Calculated properties

CdPbAsSb (Cc)
functional: SevenNet-0 (machine-learned potential)
bulk modulus B: 32 GPa

Mn4As3P (Pmm2)
functional: DFT-r2SCAN
bulk modulus B: 71 GPa

Ta3Nb2CN4 (P3m1)
functional: SevenNet-l3i5 (machine-learned potential)
bulk modulus B: 333 GPa

RbZnP3O9 (R32)
functional: DFT-r2SCAN
bulk modulus B: 50 GPa

Zn3Cr3O8 (R-3m)
functional: r2SCAN+U
bulk modulus B: 192 GPa

DyMoC2 (Pnma)
functional: DFT-r2SCAN
bulk modulus B: 210 GPa

SrPtIn (Pnma)
functional: r2SCAN+rVV10
bulk modulus B: 74 GPa

BaYPt2 (P4/mmm)
functional: DFT-r2SCAN
bulk modulus B: 73 GPa

plumboselite (Pb3O2(SeO3))
functional: r2SCAN+rVV10
bulk modulus B: 40 GPa

Nb7SbSi8O32 (I-42m)
functional: DFT-r2SCAN
bulk modulus B: 209 GPa

Sc2Rh4IrAlB2 (P4/mbm)
functional: DFT-r2SCAN
bulk modulus B: 215 GPa

K3NaS2 (P-4m2)
functional: DFT-PBEsol
bulk modulus B: 22 GPa